Computed values

We ran DFT (r2SCAN) on ScZrAl intermetallic (space group P4/nmm) and found that its volume of the unit cell is 125.9 Å³ and its number of formula units Z is 2.
When BaHfWO₆ (barium hafnium tungsten oxide) (space group P1̄) is calculated with DFT (r2SCAN), the unit cell volume is 275.6 Å³, the number of formula units Z is 2 and the volume per atom is 15.31 Å³.
We ran DFT-PBEsol on RuTiZrPb₃O₉ (space group Amm2) and found that its cell volume V is 387.0 Å³, its number of atoms in the cell is 30 and its volume per atom is 12.90 Å³.
We ran DFT (r2SCAN) on hcp scandium (space group P6₃/mmc) and found that its volume of the conventional unit cell is 49.94 Å³, its number of atoms in the cell is 2 and its volume per atom is 24.97 Å³.
When Ba₃In₄O₉ (barium indium oxide) (space group R32) is calculated with DFT (r2SCAN), the cell volume V (hexagonal axes, 48 atoms) is 743.5 Å³ and the volume per atom is 15.49 Å³.
When BiSb₃Se₃Te₃ (space group Cm) is calculated with PET-OMat-S (machine-learned potential), the cell volume V is 668.5 Å³, the number of atoms in the cell is 20 and the volume per atom is 33.43 Å³.
We ran MS0 on CaMgIn₂ intermetallic (space group Fm3̄m) and found that its conventional cell volume is 405.0 Å³ and its number of atoms in the cell is 16.
We ran DFT (r2SCAN) on RbGaTe₂ (rubidium gallium telluride) (space group I4/mcm) and found that its unit cell volume (Z = 4) is 557.0 Å³.
We ran DFT (r2SCAN) on Ca₂Ti₃Ge₄ (calcium titanium germanide) (space group P2₁/c) and found that its unit cell volume (Z = 2) is 344.5 Å³ and its volume per atom is 19.14 Å³.
When Na2ICl (space group P4/mmm) is calculated with DFT-PBE, the cell volume is 117.5 Å³ and the number of atoms in the cell is 4.
We ran DFT (r2SCAN) on Ti4ZnSbN2 (space group P-6m2) and found that its volume of the conventional unit cell (Z = 1) is 110.2 Å³ and its volume per atom is 13.77 Å³.
We ran DFT-PBE on Mg₃ZnO₄ (magnesium zinc oxide) (space group C2/m) and found that its cell volume is 155.7 Å³, its number of atoms in the cell is 16 and its volume per atom is 9.733 Å³.